First-principles data

triclinic Ba$_2$C$_4$N$_4$O$_4$ in No. 2, holes | r²SCAN + spin-orbit coupling (remark: The holes are so heavy that they may hop rather than move in bands, which the calculation assumes) | thermoelectric power (TEP) at room temperature with doping of 1e+18 per cubic centimetre: 754 μV/K | thermoelectric power (TEP) at room temperature with doping of 1e+19 per cubic centimetre: 556 μV/K | thermoelectric power (TEP) at room temperature with doping of 1e+20 per cubic centimetre: 357 μV/K | thermoelectric power (TEP) at room temperature with doping of 1e+21 per cubic centimetre: 153 μV/K
monoclinic Ag$_2$B$_2$HfO$_6$ in No. 12, holes | HSE06 + spin-orbit coupling | thermoelectric power (TEP) at room temperature with doping of 1e+18 per cubic centimetre: 652 μV/K | thermoelectric power (TEP) at room temperature with doping of 1e+19 per cubic centimetre: 454 μV/K | thermoelectric power (TEP) at room temperature with doping of 1e+20 per cubic centimetre: 260 μV/K | thermoelectric power (TEP) at room temperature with doping of 1e+21 per cubic centimetre: 95 μV/K
monoclinic AsCd$_2$P$_3$Sn$_2$ in No. 5, holes | r²SCAN + spin-orbit coupling (remark: The undoped crystal's own electrons and holes change the coefficient by 10 μV/K or more up to 10¹⁸ per cm³ at 900 K, and the second set's often at heavier doping and lower temperature too. Those values hang on the gap, and on giving electrons and holes the same relaxation time. r2SCAN usually makes a gap too narrow. HSE06 gives these bands a gap of 0.99 eV) | thermoelectric power (TEP) at room temperature with doping of 1e+18 per cubic centimetre: 422 μV/K | thermoelectric power (TEP) at room temperature with doping of 1e+19 per cubic centimetre: 249 μV/K | thermoelectric power (TEP) at room temperature with doping of 1e+20 per cubic centimetre: 126 μV/K | thermoelectric power (TEP) at room temperature with doping of 1e+21 per cubic centimetre: 48 μV/K
π-BO$_3$Y, holes | HSE06 + spin-orbit coupling | thermoelectric power (TEP) at room temperature with doping of 1e+18 per cubic centimetre: 740 μV/K | thermoelectric power (TEP) at room temperature with doping of 1e+19 per cubic centimetre: 542 μV/K | thermoelectric power (TEP) at room temperature with doping of 1e+20 per cubic centimetre: 343 μV/K | thermoelectric power (TEP) at room temperature with doping of 1e+21 per cubic centimetre: 147 μV/K